Calculated properties

[r2SCAN] Mo4Zr9O3 (P6_3/mmc), neutral Zr monovacancy, 6h site at (0.45, 0.91, 0.25), Zr-rich conditions: unrelaxed formation energy = 3.40 eV, change of net moment = 0.0 μB
[r2SCAN] FeMn3Hf2 (R-3m), neutral Hf monovacancy, Hf-rich regime: unrelaxed formation energy = 3.94 eV, change of net moment = 0.4 μB
[r2SCAN] V3Ta2Si (P6_3/mmc), neutral Ta monovacancy, Ta-rich regime: unrelaxed formation energy = 4.82 eV
[r2SCAN] Ir3Fe (Pm-3m), neutral Fe monovacancy, Fe-rich regime: unrelaxed formation energy = 2.63 eV, change of net moment = 4.2 μB
[r²SCAN+rVV10] Ti3Rb3P7S25 (P6_3), neutral P monovacancy, Wyckoff position 6c at (0.13, 0.64, 0.51), P-rich limit: unrelaxed formation energy = 7.07 eV, change of net moment = 1 μB
[r2SCAN] Sc3P2 (Pnma), neutral P monovacancy, Wyckoff position 4c at (0.13, 0.25, 0.29), P-rich limit: unrelaxed formation energy = 4.62 eV, change of net moment = 0.0 μB
[r2SCAN] Co2Ta4C (Fd-3m), neutral C monovacancy, C-rich regime: unrelaxed formation energy = 2.86 eV, change of net moment = -0.3 μB
[r2SCAN] Sr2Ir3O8 (C2/m), neutral Ir vacancy, site 4h at 0 0.25 0.5, Ir-rich: unrelaxed formation energy = 5.36 eV, change of net moment = 1.2 μB
[r2SCAN] BaVS3 (Cc), neutral V vacancy, V-rich: unrelaxed formation energy = 6.48 eV, change of net moment = -3 μB
[r2SCAN] diaspore (aluminium oxide hydroxide) (Pnma), neutral Al monovacancy, Al-rich regime: unrelaxed formation energy = 14.70 eV, change of net moment = 1 μB
[r2SCAN] NbBiBaO6 (P-31c), neutral Bi monovacancy, Bi-rich regime: unrelaxed formation energy = 10.43 eV, change of net moment = 1 μB
[r2SCAN] L12 Pt3Sn (Pm-3m), neutral Pt vacancy, Pt-rich: unrelaxed formation energy = 0.86 eV, change of net moment = 0.0 μB
[r2SCAN] hexagonal ZrO (P-62m), neutral O vacancy, O-rich: unrelaxed formation energy = 5.87 eV, change of net moment = 0.0 μB
[r2SCAN] Nb2TaO6 (P4_2/mnm), neutral O monovacancy, 8j site at (0.3, 0.3, 0.34), O-rich conditions: unrelaxed formation energy = 6.33 eV, change of net moment = 0.0 μB
[r2SCAN] dysprosium oxysulfide (P-3m1), neutral Dy monovacancy, Dy-rich regime: unrelaxed formation energy = 14.01 eV, change of net moment without 4f moments = 1 μB
[r²SCAN+rVV10] SnGa4Sb2Te (I-42m), neutral Sb monovacancy, Sb-rich regime (remark: ends as Ga on Sb's site beside a vacancy of Ga): unrelaxed formation energy = 3.79 eV